DFT results

According to r²SCAN, TaV6Ru5 (Immm) has a Ta-5d N(EF) per eV per Ta atom of 0.26, a V-3d N(EF) per eV per V atom of 1.29 and a Ru-4d N(EF) per eV per Ru atom of 0.47.

At the r²SCAN level, Dy3Ga5 (Pnma) shows a Dy-5d N(EF) per eV per Dy atom of 0.64, a Ga-4s N(EF) per eV per Ga atom of 0.024 and a Ga-4p N(EF) per eV per Ga atom of 0.30.